Pd2Au3CuSn6 (space group C2/m), (110) face, slab thickness = 12.3 Å / r2SCAN+SOC / average DOS within approximately ±0.2 eV of the Fermi level 0.434 states/eV per atom
Hf2CrRh (space group P4/mmm) / DFT-r2SCAN / elastic tensor component C11 252 GPa / elastic tensor component C12 126 GPa / elastic tensor component C13 105 GPa / elastic tensor component C33 276 GPa / elastic tensor component C44 77.9 GPa / elastic tensor component C66 80.9 GPa
VSiF7 (space group C2/c) / r2SCAN+U / crystal density 3.10 g/cm³ / energy above the convex hull of competing phases 57 meV per atom
Zn2CdO3 (space group Cmc2_1) / DFT-HSE06 / theoretical bandgap energy 1.87 eV
CuIn0.875Ga0.125Se2 (space group I-42d), random solid solution / DFT-r2SCAN / mean nearest-neighbour In–Se distance 2.62 Å / mean nearest-neighbour Ga–Se distance 2.46 Å
CaAg2 (space group Imma) / DFT-r2SCAN / median phonon energy weighted by contribution to the resistivity at 77 K 7.0 meV
ZrS2/phosphorene van der Waals heterostructure / HSE06 with r2SCAN's spin-orbit shift (remark: unreliable, as it has next to no gap) / theoretical bandgap of phosphorene 1.55 eV / theoretical bandgap of ZrS2 1.98 eV
PuPd5Al2 (space group I4/mmm) / DFT-r2SCAN / number of 6d electrons per plutonium atom in filled states 2.4 / occupied Pu 6d band center relative to the Fermi level -3.11 eV / number of 5f electrons per plutonium atom in filled states 5.3 / occupied Pu 5f band center relative to the Fermi level -1.15 eV / number of 4d electrons per palladium atom in filled states 9.3 / occupied Pd 4d band center relative to the Fermi level -3.51 eV
Sn8TeSe7 (space group Cm) / DFT (LDA) / directionally averaged hole effective mass (harmonic mean) 0.394 mₑ
In6AlP4As3 (space group R3m) / DFT-r2SCAN / crystal density 4.841 g/cm³ / mean NN distance 2.543 Å / unit-cell edge length a 4.193 Å / cell length c 71.95 Å / average Al-site bond length (4 nearest neighbors) 2.509 Å
Ba2TiS4 (space group Pnma), point defect Ti_i, growth conditions most conducive to defect formation / r2SCAN+rVV10 with HSE06 band edges (remark: From another starting structure this defect rearranged the whole cell, so a lower form exists, its energies are upper limits, and its levels may be wrong) / midgap formation energy 2.32 eV
orthorhombic CrVO4 (space group Cmcm), (010) surface, ending in half a plane of Cr over 2 O / r2SCAN+U / γ_surf 1.13 J/m²